First-principles data

According to GGA-PBEsol, the cesium gold indium bromide Cs2AuInBr6 (space group P4/mmm) has a unit cell volume of 327.3 Å³ and a number of atoms in the cell of 10. At the GGA-PBEsol level, beta-gallium(III) selenide shows a unit cell volume of 489.0 Å³, a number of atoms in the cell of 20 and a volume per atom of 24.45 Å³. According to r²SCAN+U+rVV10, CoC2O4·4H2O (space group P-1) has a unit cell volume of 502.7 Å³, a number of atoms in the cell of 57 and a volume per atom of 8.820 Å³. According to GGA-PBEsol, the cadmium zinc sulfide Cd4ZnS5 (space group I-4) has a unit cell volume (20 atoms) of 471.2 Å³.